Simulation summary

Task: estimate the r²SCAN result for Hf2RuAl3 in P63/mmc.
Answer: formation enthalpy -0.7 eV atom⁻¹